First-principles data

When monoclinic Na4SnGeBr2Cl6 (Pm) is calculated with G0W0@r2SCAN (with r2SCAN's spin-orbit coupling added), the smallest direct bandgap in single-shot GW (G₀W₀) with spin–orbit effects is 4.92 eV and the calculated energy difference between the lowest direct and fundamental quasiparticle gaps (G₀W₀ including spin–orbit coupling) is 0.29 eV. We ran G0W0@r2SCAN (with r2SCAN's spin-orbit coupling added) on CaMg3GeN4 (Cm) and found that its smallest direct bandgap in single-shot GW (G₀W₀) with spin–orbit effects is 2.77 eV and its calculated energy difference between the lowest direct and fundamental quasiparticle gaps (G₀W₀ including spin–orbit coupling) is 0.02 eV. We ran G0W0@r2SCAN (with r2SCAN's spin-orbit coupling added) on fluorite-type strontium bromide and found that its smallest direct bandgap in single-shot GW (G₀W₀) with spin–orbit effects is 6.94 eV and its calculated energy difference between the lowest direct and fundamental quasiparticle gaps (G₀W₀ including spin–orbit coupling) is 0.30 eV. When monoclinic Ga2TeSe2 (Cc) is calculated with G0W0@r2SCAN (with r2SCAN's spin-orbit coupling added), the smallest direct bandgap in single-shot GW (G₀W₀) with spin–orbit effects is 1.53 eV and the calculated energy difference between the lowest direct and fundamental quasiparticle gaps (G₀W₀ including spin–orbit coupling) is 0.00 eV.